Calculations on ThZn₂ [P6/mmm] with r²SCAN yield a maximum ρλ over the transport axes of 11.3 ×10⁻¹⁶ Ω m².

Calculations on tetragonal Sr₄As₂O(001) with a cubic AlP(100) overlayer with r2SCAN+rVV10 yield a work of separation of 1.32 J m-2, a shortest interfacial contact distance of 2.41 Å and an interface dipole potential step ΔV of 1.36 eV.

With r²SCAN, we obtain for Mg₃Pd₄Ga₇ [C2/m] a L* of 82, a CIE a* of -1, a yellowness (b*) of 1 and a C* (CIELAB color) of 2.

With GGA-PBEsol, we obtain for Sc₃Ti₅N₈ [R3̄m] a magnetic moment per atom of 0.0 μB/atom.